Computed values

Within SCAN, the (11-20) face of rhombohedral PbSnTe2 [#166] (4.5 Å slab) is found to have an E_vac − E_VBM of 4.8 eV.

The (10-12) surface of Ba3Zr2TiO9 [P-3m1] (ending in half a plane of O over Ba3Zr2TiO3, from the bulk band edges) was studied in HSE06, where its E_vac − E_VBM equals 7.0 eV.

Within r²SCAN, the (11-1) face of monoclinic Zn2Si2AsP3 [#5] (ZnSiAsP termination above SiP, from the bulk band edges) is found to have an E_vac − E_VBM of 5.5 eV.

Within r²SCAN+rVV10, the (001) face of monoclinic SnIr2S5 [#10] (S termination above Sn, from the bulk band edges) is found to have an E_vac − E_VBM of 6.4 eV.